DFT results

According to r2SCAN + spin-orbit coupling, electrons in cubic titanium(IV) sulfide [Fd$\bar{3}$m, no. 227] (remark: The undoped crystal's own electrons and holes change the coefficient by 10 μV/K or more up to 10¹⁹ per cm³ at 300 K, up to 10²⁰ at 600 K and up to 10²⁰ at 900 K, and the second set's often at heavier doping and lower temperature too. Those values, of which some even have their sign reversed, hang on the gap, and on giving electrons and holes the same relaxation time. r2SCAN usually makes a gap too narrow. HSE06 gives these bands a gap of 0.23 eV) has a Seebeck coefficient (1e+18 cm⁻³ doping, 900 K) of 11 μV/K, a Seebeck coefficient (1e+19 cm⁻³ doping, 900 K) of 5 μV/K, a Seebeck coefficient (1e+20 cm⁻³ doping, 900 K) of -50 μV/K and a Seebeck coefficient (1e+21 cm⁻³ doping, 900 K) of -98 μV/K.

At the HSE06 + spin-orbit coupling level, holes in CdSnGeAsP [P1] shows a Seebeck coefficient (1e+18 cm⁻³ doping, 900 K) of -45 μV/K, a Seebeck coefficient (1e+19 cm⁻³ doping, 900 K) of -20 μV/K, a Seebeck coefficient (1e+20 cm⁻³ doping, 900 K) of 137 μV/K and a Seebeck coefficient (1e+21 cm⁻³ doping, 900 K) of 84 μV/K.

At the HSE06 + spin-orbit coupling level, electrons in AgMgGaTe$_3$ [Cm, no. 8] shows a Seebeck coefficient (1e+18 cm⁻³ doping, 900 K) of -559 μV/K, a Seebeck coefficient (1e+19 cm⁻³ doping, 900 K) of -378 μV/K, a Seebeck coefficient (1e+20 cm⁻³ doping, 900 K) of -201 μV/K and a Seebeck coefficient (1e+21 cm⁻³ doping, 900 K) of -58 μV/K.

At the r2SCAN + spin-orbit coupling level, electrons in LaAg(CO$_3$)$_2$ [C2/c, no. 15] shows a Seebeck coefficient (1e+18 cm⁻³ doping, 900 K) of -615 μV/K, a Seebeck coefficient (1e+19 cm⁻³ doping, 900 K) of -417 μV/K, a Seebeck coefficient (1e+20 cm⁻³ doping, 900 K) of -225 μV/K and a Seebeck coefficient (1e+21 cm⁻³ doping, 900 K) of -65 μV/K.